Simulation summary

Sc5Bi4Te (space group I4/m)
functional: HISS
electronic density of states near the Fermi level (within about 0.4 eV): 0.253 states/eV per atom

BaSn(PO4)2 (space group C2/m), H_i, growth conditions most conducive to defect formation
functional: r2SCAN with HSE06 band edges
defect formation energy ΔH_D,q (q = +1, E_F = E_V): -2.14 eV
defect formation energy ΔH_D,q (q = 0, E_F = E_V): 2.75 eV
defect formation energy ΔH_D,q (q = -1, E_F = E_V): 6.95 eV

Bi2Ge2Te5 (space group R3m)
functional: r2SCAN+rVV10 shifted to the HSE06 gap
calculated absorption threshold measured from the band-gap energy: 0.08 eV
absorption threshold for vertical transitions at α = 10 μm⁻¹: 1.15 eV
direct absorption coefficient at 589 nm: 93 per μm
theoretical maximum power conversion efficiency of a 0.5 μm thick solar cell from direct absorption: 13.0 %

Sc2Co3Sn (space group P63/mmc)
functional: r²SCAN
remark: metallic, and in good metals electrons carry most of the heat
Pugh ratio (K/G): 2.26
P-wave velocity V_P: 5.30 km/s
transverse sound velocity: 2.80 km/s
average sound velocity: 3.13 km/s
Debye characteristic temperature: 370 K
minimum phonon thermal conductivity: 0.96 W/m-K

C12H18BBrN3P (space group P-1)
functional: r2SCAN+rVV10
modulus of rigidity (G): 3.2 GPa
E: 8.6 GPa
lateral contraction ratio ν: 0.34
mass per unit volume: 1.50 g/cc
bulk modulus: 8.2 GPa
A_U: 3.6

Nb2W2Mo3(001) surface (space group C2/m), 7.0 Å thick film
functional: HSE06
work function: 3.83 eV

SrCu2O4 (space group I41/a), at 300 K
functional: r²SCAN
a-axis phonon thermal conductivity κ_ph: 14 W/m-K
lattice contribution to the b-axis thermal conductivity: 14 W/m-K
lattice thermal conductivity κ_l in the c direction: 15 W/m-K

AgAlTeSe (space group Cc)
functional: r2SCAN+rVV10
one-dimensional r.m.s. amplitude of vibration of silver atoms at 298 K: 0.179 angstrom
one-dimensional r.m.s. amplitude of vibration of aluminum atoms at 298 K: 0.119 angstrom
one-dimensional r.m.s. amplitude of vibration of tellurium atoms at 298 K: 0.127 angstrom
one-dimensional r.m.s. amplitude of vibration of selenium atoms at 298 K: 0.127 angstrom

PrZn3WN5 (space group P21)
functional: r²SCAN
formation energy per atom: -0.61 eV/atom

Ba2Ag2Sn (space group C2/c)
functional: r²SCAN
bulk modulus B_0: 37 GPa

cubic Ge(100) deposited on rhombohedral KLaS2(10-14)
functional: r2SCAN+rVV10
ideal work of separation: 0.65 J m⁻²
shortest film–substrate distance: 2.38 angstrom

LiPd2S3 (space group R-3m)
functional: r2SCAN with spin–orbit coupling
spin splitting of the valence band: 0.00 meV
linear spin-splitting coefficient for holes: 0.00 eV Å
conduction-band spin splitting Δ_c: 0.00 meV
spin-splitting parameter α of the conduction band: 0.00 eV Å

C6H14Cl4N4 (space group Pnnm)
functional: r2SCAN+rVV10
high-frequency edge of the phonon DOS: 3207 1/cm
mean phonon frequency: 1164 1/cm
Debye temperature from the mean lattice vibrational frequency: 2232 K
max. phononic bandgap width: 977 1/cm
zero-point vibrational energy: 216.4 meV/atom
c_V(298 K): 0.968 J g⁻¹ K⁻¹

BeOsSi (space group I4mm)
functional: GGA-PBEsol
average electron effective mass: 0.52 m_0

NiCoMnF6 (space group P42nm)
functional: r2SCAN+U
Pugh ratio (K/G): 3.20
P-wave velocity V_P: 5.98 km/s
transverse sound velocity: 2.81 km/s
average sound velocity: 3.16 km/s
Debye characteristic temperature: 411 K
minimum phonon thermal conductivity: 1.2 W/m-K

ordered PdIn0.5Ga0.5 (space group P63/mmc)
functional: r²SCAN
hyperbolic spectral bandwidth Δ(ħω): 0.00 eV
mean interband ε″ (800–2500 nm): 27

MnPd5Al2 (space group I4/mmm)
functional: r²SCAN
elastic constant C11: 226 GPa
elastic constant C12: 113 GPa
elastic constant C13: 143 GPa
elastic constant C33: 195 GPa
elastic constant C44: 91.0 GPa
elastic constant C66: 60.3 GPa

Sr4Ag (space group Pm-3m)
functional: r²SCAN
formation energy per atom: -0.09 eV/atom

K2Li(SCN)3 (space group Pna21)
functional: r2SCAN shifted to the HSE06 gap
absorption threshold for vertical transitions at α = 1 μm⁻¹: 5.73 eV
calculated absorption threshold measured from the band-gap energy: 0.05 eV
absorption threshold for vertical transitions at α = 10 μm⁻¹: 5.83 eV
direct absorption coefficient at 589 nm: 0.00 per μm
theoretical maximum power conversion efficiency of a 0.5 μm thick solar cell from direct absorption: 0.0 %

orthorhombic LaGaO3, V_O^0, lattice site 8d, (x, y, z) = (0.23, 0.54, 0.73), μ_O at the O-rich limit
functional: r²SCAN
formation energy before relaxation: 5.81 eV
ΔM_net: 0.0 μB

Co6N (space group P-31m), spins ferromagnetic
functional: vdW-DF-C09
electronic density of states near the Fermi level (within about 0.2 eV): 1.241 states/eV per atom
electron spin polarization in an energy window around E_F: -48.89 %
largest single-site spin moment (m_max): 1.276 μB

InSb2Se, two-dimensional structure
functional: optB86b-vdW
remark: doubtful: it includes the strain energy of another functional's geometry
formation energy per atom: -0.05 eV/atom

CuAuIn2Te4 (space group I-42m)
functional: r2SCAN+rVV10
elastic constant C11: 66.5 GPa
elastic constant C12: 45.3 GPa
elastic constant C13: 44.6 GPa
elastic constant C33: 67.1 GPa
elastic constant C44: 25.5 GPa
elastic constant C66: 26.6 GPa

PbPtBr6 (space group C2/c), Ru_Pt
functional: the study of a defect (r2SCAN+rVV10, against HSE06's band edges)
E_form (mid-gap Fermi level, growth conditions favoring the defect): 0.40 eV

Hf2N2S (space group Immm), Hf_i
functional: r2SCAN with HSE06 band edges
remark: further charges may be stable
(+3/+4) defect level above the top of the valence band: 0.99 eV
(+3/+4) defect level below the bottom of the conduction band: 2.22 eV
(+2/+3) defect level above the top of the valence band: 1.31 eV
(+2/+3) defect level below the bottom of the conduction band: 1.90 eV
(+1/+2) defect level above the top of the valence band: 2.19 eV
(+1/+2) defect level below the bottom of the conduction band: 1.02 eV

ScNiPt6 (space group P4/mmm)
functional: r²SCAN
maximum ρλ over the transport axes: 11.6 ×10⁻¹⁶ Ω m²

Fe9Ti7O24 (space group P1)
functional: r2SCAN+U
bulk modulus B_0: 185 GPa

ordered MgSe0.75Te0.25 (space group Cm), +1% uniaxial strain parallel to [010]
functional: WC
calculated E_g: 1.96 eV

Bi2IrSe5 (space group P-1)
functional: r2SCAN+rVV10
formation energy per atom: -0.38 eV/atom

MgBeSe2(110) surface (space group I-42d), 10.0 Å thick film
functional: HSE06
E_vac − E_VBM: 6.65 eV

NbVRu2 (space group P4/mmm)
functional: r²SCAN
average volume per atom: 14.6 Å³ per atom

Sr6IrPd (space group C2/m)
functional: r2SCAN+rVV10
unscreened intraband plasma energy: 2.36 eV
minimum unscreened plasma energy over polarizations: 2.08 eV
ħω of the lowest plasmon: 5.61 eV
plasmonic quality factor −ε_1/ε_2 at 633 nm: 0.54
solar absorptivity of the opaque material: 45 %
visible transmittance T_vis at a film thickness of 10 nm: 49 %